DFT results

formula	space group	case	method	average volume per atom [Å³/atom]
FLaPRu	P4/nmm, No. 129	-	r²SCAN	17.1
Co4NiIn5	P4/mmm	-	r²SCAN	15.2
ordered In0.6Ga0.4As0.8P0.2	Cm, No. 8	-	MACE-MPA-0 (machine-learned potential)	26.6
C13H17NO3	P-1, No. 2	-	r2SCAN+rVV10	8.4
HfPtSe6Ti	P3m1, No. 156	-	HSE06+D3(BJ)	21.4
CuInY	I4mm, No. 107	-	PBEsol	20.4
GeSbSe4	Cm, No. 8	-	r2SCAN+rVV10	28.3
CaB2C6	P6/mmm	-	r²SCAN	11.5
CoGeSn	F-43m, No. 216	-	SevenNet-0 (machine-learned potential)	17.8
Al5GaN6	P3m1, No. 156	-2% uniaxial strain along [0001]	PBEsol	10.5
FeGaHfIr	F-43m, No. 216	-	r²SCAN	14.7
C3N2Zr6	C2/m, No. 12	-	PBEsol	13.5